DFT results

According to DFT (r2SCAN), monoclinic Lu<sub>2</sub>Sn<sub>2</sub>O<sub>7</sub> (space group C2/m) has a mean distance from the Sn site to its 4 nearest neighbours of 1.964 Å.